Calculated properties

GGA-PBEsol predicts that HfTaNbC3 (Imm2) (-1% uniaxial strain along [100]) has a lowest optical phonon at the zone centre (negative if imaginary) of 142.7 cm⁻¹.
GGA-PBEsol predicts that NaRhS₂ (P3̄m1, no. 164) has a lowest optical phonon at the zone centre (negative if imaginary) of 123.5 cm⁻¹.
PET-MAD-S 1.6 (machine-learned potential) predicts that Pb₂SrS₃ (Immm, no. 71) (on the lattice of Ba2SrS3) has a lowest optical phonon at the zone centre (negative if imaginary) of -94.75 cm⁻¹.
optB88-vdW gives AuAsS (Cm) a lowest optical phonon at the zone centre (negative if imaginary) of 66.98 cm⁻¹.
GGA-PBEsol gives CuNbO₃ (C2/m, no. 12) (+1.5% biaxial strain in the (100) plane) a lowest optical phonon at the zone centre (negative if imaginary) of 37.36 cm⁻¹.
r²SCAN predicts that SiO₂ (C2, no. 5) has a lowest optical phonon at the zone centre (negative if imaginary) of 49.07 cm⁻¹, a mean electronic relative permittivity of 1.976 and a long-wavelength refractive index (mean over directions) of 1.406. As measured, SiO2 (amorphous) has an electronic permittivity of 2.1. As measured, SiO2 (amorphous, fused silica) has a refractive index of 1.55 (at 200 nm).
MACE-MPA-0+D3(BJ) (machine-learned potential) predicts that CdZn₃S₂Se₂ (R3m, no. 160) has a lowest optical phonon at the zone centre (negative if imaginary) of 32.29 cm⁻¹.
PET-OMat-S (machine-learned potential) gives Al6PAs3Sb2 (P-4m2) a lowest optical phonon at the zone centre (negative if imaginary) of 52.17 cm⁻¹, a mean lattice thermal conductivity at 300 K of 27.64 W/(m K), a lattice thermal conductivity across the c axis at 300 K of 32.09 W/(m K), a lattice thermal conductivity along the c axis at 300 K of 18.75 W/(m K) and a mean lattice thermal conductivity at 300 K with a single isotope of each element of 27.99 W/(m K).
GGA-PBEsol gives HfAu₄Al₃ (P4/mmm, no. 123) a lowest optical phonon at the zone centre (negative if imaginary) of 21.56 cm⁻¹.
HSE predicts that TaNi (P4/nmm, no. 129) (+0.75% biaxial strain in the (001) plane) has a lowest optical phonon at the zone centre (negative if imaginary) of 144.4 cm⁻¹.
HSE predicts that LaBiAl2O6 (Imm2) has a lowest optical phonon at the zone centre (negative if imaginary) of 48.90 cm⁻¹.
r²SCAN predicts that TiRh₅ (Cmmm, no. 65) has a lowest optical phonon at the zone centre (negative if imaginary) of 134.9 cm⁻¹.
r²SCAN predicts that CaH₄S₂Br₂ (C2/m, no. 12) has a lowest optical phonon at the zone centre (negative if imaginary) of -253.3 cm⁻¹.
rVV10 gives TiMoS₄ (R3m, no. 160) a lowest optical phonon at the zone centre (negative if imaginary) of 30.99 cm⁻¹.
PET-OMat-S (machine-learned potential) gives Sn₅Ge₄Si₃ (P3m1, no. 156) a lowest optical phonon at the zone centre (negative if imaginary) of 26.49 cm⁻¹.
SevenNet-l3i5 (machine-learned potential) gives Ta2PtAl3 (P63/mmc) a lowest optical phonon at the zone centre (negative if imaginary) of 61.84 cm⁻¹.
r²SCAN gives Ta4NbW (C2/m) (+1.6% biaxial strain in the (010) plane, other dimensions held) a lowest optical phonon at the zone centre (negative if imaginary) of 103.0 cm⁻¹.
SOGGA gives Sr₂CaSe₃ (P3̄m1, no. 164) a lowest optical phonon at the zone centre (negative if imaginary) of 81.29 cm⁻¹, a mean electronic relative permittivity of 5.664, a long-wavelength refractive index (mean over directions) of 2.380 and a birefringence (extraordinary less ordinary index) of 0.004.
r²SCAN predicts that Sr₃CuAg₂As₃ (R32, no. 155) (-1% biaxial strain in the (10-10) plane) has a lowest optical phonon at the zone centre (negative if imaginary) of 69.86 cm⁻¹.
r²SCAN predicts that TiS₂ (Pbca, no. 61) has a lowest optical phonon at the zone centre (negative if imaginary) of 81.41 cm⁻¹.
r2SCAN+D3(BJ)-ATM gives Au₃TaSSe₃ (R3m, no. 160) a lowest optical phonon at the zone centre (negative if imaginary) of 22.46 cm⁻¹.
HSE gives CsVP₂ (Fd3̄m, no. 227) a lowest optical phonon at the zone centre (negative if imaginary) of 30.84 cm⁻¹.
HISS gives TiS (P6̄2m, no. 189) a lowest optical phonon at the zone centre (negative if imaginary) of 98.05 cm⁻¹.
vdW-DF-cx predicts that Cs₂LiInCl₆ (P3̄m1, no. 164) (+1.5% uniaxial strain along [1-100]) has a lowest optical phonon at the zone centre (negative if imaginary) of 41.01 cm⁻¹.